Computed values

formula & symmetry & theory & volume [Å³/atom] \\
\hline
MgZr2Sn & P4/mmm & optB86b-vdW & 21.4 \\
ScVFe$_{4}$ & F$\bar{4}$3m & r²SCAN & 13.8 \\